Compound & Space group & Functional & Result \\
\hline
C$_{7}$H$_{16}$N$_{8}$O$_{4}$S$_{2}$ & #5 & r2SCAN+rVV10 & unit-cell volume 1370 Å³; number of atoms in the cell 148; volume per atom 9.260 Å³ \\
ordered Rb$_{0.5}$K$_{0.5}$NbN$_{2}$ & #61 & r²SCAN & unit-cell volume (64 atoms) 1193 Å³ \\
Li1 Pb4 Rh1 & #97 & GGA-PBEsol & unit-cell volume 267.1 Å³; number of formula units Z 2 \\
CuCd2InS4 & I-42m & r²SCAN & unit-cell volume 371.5 Å³; number of atoms in the cell 16 \\